Calculated properties

Task: estimate the r2SCAN with HSE06's shift result for amorphous Ga37In33Sn30 oxide (remark: a learned potential made the glass).
Answer: refractive index at 633 nm 2.017

Q: What does r2SCAN with HSE06's shift give for melt-quenched amorphous Si57N43 (density 2.342 g/cm³) (remark: a learned potential made the glass; this method failed a lab check: refractive index)?
A: The refractive index at 633 nm is 2.773.